We ran r2SCAN+rVV10 on 1T-SiTe2 (P-3m1) (remark: metallic, and in good metals electrons carry most of the heat) and found that its electron thermal conductivity at 300 K via the Wiedemann–Franz relation (PBEsol including spin–orbit interaction) is 11 W m⁻¹ K⁻¹, its K/G is 2.80, its longitudinal speed of sound is 2.93 km/s, its v_t is 1.44 km/s, its Debye velocity is 1.62 km/s, its characteristic Debye temperature Θ is 159 K and its minimum lattice thermal conductivity κ_min is 0.35 W m⁻¹ K⁻¹.